First-principles data

With DFT-r2SCAN, we obtain for Nb₄MoIr₅ intermetallic (space group P4/mmm) an interband ε2 (3 eV) of 28 and an interband ε2 (5 eV) of 14.